Calculated properties

r²SCAN gives intermetallic Mg2ZrRh (P4mm) an E_hull of 57 meV per atom, a cohesive energy (E_coh) of 4.02 eV per atom, a total density of states (TDOS) at EF of 0.62 per eV per atom, a bare electronic specific heat coefficient γ of 5.88 mJ/(mol K²) and a ρ_calc of 5.16 g cm⁻³.
r²SCAN gives strontium copper rhodium oxide (Sr4CuRh2O9) (C2) an E_hull of 0.0 meV per atom, a cohesive energy (E_coh) of 5.02 eV per atom, a total density of states (TDOS) at EF of 0.27 per eV per atom, a bare electronic specific heat coefficient γ of 10.2 mJ/(mol K²) and a ρ_calc of 5.86 g cm⁻³.
r2SCAN+rVV10 gives strontium iron iridium silicide (Sr4Fe3IrSi4) (Pm) an E_hull of 114 meV per atom, a cohesive energy (E_coh) of 4.51 eV per atom, a total density of states (TDOS) at EF of 0.41 per eV per atom, a bare electronic specific heat coefficient γ of 11.5 mJ/(mol K²), a ρ_calc of 4.79 g cm⁻³ and an energy of formation including the spin-orbit interaction of -0.386 eV per atom.
r²SCAN gives Sc5As2S (Pnma) an E_hull of 8 meV per atom, a cohesive energy (E_coh) of 4.96 eV per atom, a total density of states (TDOS) at EF of 0.62 per eV per atom, a bare electronic specific heat coefficient γ of 11.76 mJ/(mol K²) and a ρ_calc of 4.46 g cm⁻³.
r2SCAN, harmonic predicts that Sm2GeO5 (P21/c) has a band-edge frequency ratio f_upper/f_lower of the first phononic bandgap calculated with r2SCAN (1 if no gap exists) of 1.24, an E_ZPE (r2SCAN) of 63.6 meV per atom and a DFT (r2SCAN) vibrational entropy at T = 298 K of 172.8 J/(mol K).
r²SCAN predicts that nickel palladium silicide (NiPd3Si4) (P21/m) has an E_hull of 37 meV per atom, a cohesive energy (E_coh) of 4.93 eV per atom, a total density of states (TDOS) at EF of 0.26 per eV per atom, a bare electronic specific heat coefficient γ of 4.96 mJ/(mol K²) and a ρ_calc of 7.22 g cm⁻³.
r²SCAN gives intermetallic Co4Ir3 (I4/mmm) an E_hull of 57 meV per atom, a cohesive energy (E_coh) of 5.70 eV per atom, a total density of states (TDOS) at EF of 0.97 per eV per atom, a bare electronic specific heat coefficient γ of 15.96 mJ/(mol K²), a ρ_calc of 15.38 g cm⁻³ and an energy of formation including the spin-orbit interaction of 0.051 eV per atom.
r2SCAN, quasi-harmonic to first order, at constant pressure, with the electrons' part, if any predicts that spinel Cu2GeO4 (I41/amd) has a CP (r²SCAN, T = 300 K) of 132.3 J/(mol K).
r²SCAN gives intermetallic Ba12MgAu5 (Immm) an E_hull of 28 meV per atom, a cohesive energy (E_coh) of 2.86 eV per atom, a total density of states (TDOS) at EF of 0.82 per eV per atom, a bare electronic specific heat coefficient γ of 34.9 mJ/(mol K²), a ρ_calc of 5.64 g cm⁻³ and an energy of formation including the spin-orbit interaction of -0.455 eV per atom.
r²SCAN predicts that Y2Rh2Zn3 (C2/m) has an E_hull of 18 meV per atom, a cohesive energy (E_coh) of 4.03 eV per atom, a total density of states (TDOS) at EF of 0.46 per eV per atom, a bare electronic specific heat coefficient γ of 7.56 mJ/(mol K²) and a ρ_calc of 7.53 g cm⁻³.
PBEsol+DMFT gives intermetallic Nb2Co3Zn2 (R-3m) an electronic specific heat coefficient of 21.364 mJ/(mol K²).
r²SCAN gives BaAg2Ge2 (I4/mmm) a constant-volume heat capacity (Cv, 50 K) of 64.5 J/(mol K), a constant-volume heat capacity (Cv, 100 K) of 102.0 J/(mol K), a constant-volume heat capacity (Cv, 200 K) of 118.0 J/(mol K), a constant-volume heat capacity (Cv, 298 K) of 121.5 J/(mol K), a constant-volume heat capacity (Cv, 600 K) of 124.0 J/(mol K) and a constant-volume heat capacity (Cv, 1000 K) of 124.5 J/(mol K).